[r2SCAN] Mn3Pt on amorphous HfSiO4 (remark: a learned potential made the glass): work function of the metal surface exposed by separating the interface = 4.493 eV, unrelaxed W_sep = 1.162 J/m2
[r²SCAN+rVV10] C8H20Br2CoO6 in #2: avg. spin mag. moment per Co (own + induced) = 3 Bohr magnetons
[r2SCAN] TiMnAl6 in #123: mean imaginary dielectric constant ε₂ due to interband transitions at wavelengths of 800 to 2500 nm = 31
[r2SCAN] Sr2AgZn5 in #63: DOS at E_F = 0.47 per eV per atom
[r²SCAN+rVV10] cadmium sulfide in #160: E above hull = 0.0 meV per atom, cohesive energy of the solid = 2.99 eV/atom, mass per unit volume = 4.79 g/cm^3; vs experiment: CdS (P63mc): cohesive energy = 538 kJ/mol (heats of formation); CdS (phase not stated): density = 4.82 g/cm³ (single crystal, hexagonal, class 6mm)
[LDA] CdAl4Sb4Se in #160, -1.2% strain applied along the [11-20] axis: hole effective mass (harmonic mean over directions) = 0.182 m0
[r²SCAN+rVV10] magnesium silicide (10-10) in #189, film thickness 6.1 Å (remark: doubtful): average DOS within approximately ±0.2 eV of the Fermi level = 0.542 states/eV per atom
[r2SCAN] Nb5Ru10AlB4 in #83: interband ε_2 at 3 eV = 30, interband ε_2 at 5 eV = 15
[r²SCAN+rVV10] Gd3AlO in Pm-3m: largest local moment = 7.01 Bohr magnetons, magnetic polarization J = 0.00 T, unsigned degree of spin polarisation at E_F = 0.00 %, FM stabilisation energy against the most favourable competing order = -19 meV per magnetic atom
[r²SCAN+rVV10] amorphous Ga78Sn22 oxide (remark: a learned potential made the glass): Cahill–Pohl κ_min at room temperature = 1.0 W m-1 K-1, Cahill-Pohl minimum thermal conductivity at high temperature = 1.2 W m-1 K-1, longitudinal sound velocity v_l = 5.44 km s⁻¹, transverse acoustic velocity = 2.90 km s⁻¹
[r²SCAN+U shifted to the HSE06 gap] Li4MnCl6F in #119: refractive index in the long-wavelength limit = 1.81, high-frequency dielectric constant ε_∞ = 3.27, n at 589 nm = 1.51, double refraction at long wavelengths = 0.084, refractive-index anisotropy at 589 nm = 0.383, direct optical absorption onset E_onset at 1 μm⁻¹ = 1.54 eV
[r2SCAN] In2Ga3As2Sb3 in #160, +0.8% biaxial strain parallel to (0001): atomic volume = 29.2 Å³/atom
[r2SCAN] β-quartz silica: mass per unit volume = 2.44 g/cm^3, E_compound − E_competing phases = 10 meV per atom, cohesive energy of the solid = 6.46 eV/atom; vs experiment: density = 2.53 g/cm³ (β-quartz), cohesive energy = 1859 kJ/mol, or 6.422 eV per atom (β-quartz, 873 K, enthalpy of atomisation from thermochemical data)
[r²SCAN+rVV10] PbErInCl6 in #163 (remark: 4f levels left out): E above hull = 51 meV per atom, mass per unit volume = 4.08 g/cm^3, formation enthalpy with spin-orbit coupling = -1.839 eV/atom
[r2SCAN] CrRu in #221: average DOS within approximately ±0.2 eV of the Fermi level = 1.339 states/eV per atom, avg. Fermi velocity v_F = 2.746 10⁵ m/s, degree of spin polarisation around E_F = 87.09 %, G_H = 57.93 GPa, modulus of elasticity (Hill average) = 159.4 GPa, elastic modulus C11 = 240.0 GPa
[HSE06] Zr2N2Po in #62: calculated minimum vertical gap between the valence and conduction bands = 1.20 eV, calculated band gap with SOC = 0.53 eV
[r2SCAN] WPd7Pt4 in #2: V_zz(W) = -12.5 ×10²¹ V/m², η_Q(W) = 0.78
[r2SCAN] AcGa3(BO3)4 in R32: E above hull = 34 meV per atom, cohesive energy of the solid = 6.12 eV/atom, mass per unit volume = 5.51 g/cm^3, formation enthalpy with spin-orbit coupling = -2.577 eV/atom
[r2SCAN] La2CoInSn in #123: Re ε_r at 633 nm wavelength = 3.7, imaginary relative permittivity (2nk) at 633 nm = 17
[LDA] PtTe2 in Pa-3, neutral Te interstitial, 24-atom cell, Pt-rich (remark: doubtful: it includes the strain energy of another functional's geometry): defect formation enthalpy ΔH_f = 2.95 eV
[r²SCAN+U+rVV10] FrCoBr3 in #194: maximum sphere-projected spin moment = 2.67 Bohr magnetons, energy of the most stable non-altermagnetic spin configuration with respect to the most stable altermagnetic one = -0.4 meV per magnetic atom
[HSE06] CaCrF6 (01-12) in #148, F termination above 2 F, from the bulk band edges: surface ionization potential (IP) = 10.08 eV
[PBEsol] La2ZrTiGe2 in #115: average DOS within approximately ±0.4 eV of the Fermi level = 1.241 states/eV per atom
[r2SCAN] Y6AuC3 in #11: Y 4d PDOS at E_F (states/eV/Y atom) = 0.67, Au 5d PDOS at E_F (states/eV/Au atom) = 0.053, C 2p PDOS at E_F (states/eV/C atom) = 0.11
[r²SCAN+U] K4CoO4 in #137: one-dimensional rms displacement of K atoms at 298 K = 0.135 angstrom, one-dimensional rms displacement of Co atoms at 298 K = 0.098 angstrom, one-dimensional rms displacement of O atoms at 298 K = 0.130 angstrom
[r2SCAN] Ag5GaAl in #63: V_zz(Ga) = -6.73 ×10²¹ V/m², η_Q(Ga) = 0.51, Ga quadrupolar coupling magnitude = 27.8 MHz, highest ν_NQR(Ga) = 14.5 MHz, V_zz(Al) = 2.65 ×10²¹ V/m², η_Q(Al) = 0.30
[r²SCAN shifted to the HSE06 gap] Tl2U3HfO12 in R-3m: refractive index in the long-wavelength limit = 2.03, high-frequency dielectric constant ε_∞ = 4.11, n at 589 nm = 2.09, double refraction at long wavelengths = 0.018, refractive-index anisotropy at 589 nm = 0.007, Abbe number V_d = 22
[r²SCAN+rVV10] fcc Pd(111) grown on monoclinic Nb2O5(100): shortest film–substrate distance = 2.09 angstrom, interface dipole = 0.115 eV
[r2SCAN] YMn7O12 in #204: magnetic moment on the oxygen atom = 0.04 Bohr magnetons
[r2SCAN] Ti2Ru4Ga3 in #164: mean Bader atomic volume of titanium = 9.1 Å³, mean Bader atomic volume of ruthenium = 17.6 Å³, mean Bader atomic volume of gallium = 12.6 Å³
[r2SCAN] BaSnV2O8 in #12: C46 = -8.0 GPa
[r2SCAN] Y3MgAl8 in #156: V_zz(Mg) = -0.34 ×10²¹ V/m², η_Q(Mg) = 0.00, Mg quadrupolar coupling magnitude = 1.62 MHz, highest ν_NQR(Mg) = 0.485 MHz